Simulation summary

compound, symmetry, method, electronic specific heat coefficient [mJ/(mol K²)]
monoclinic Pt2NbS6, "C2/m, monoclinic", PBEsol+DMFT, 16.848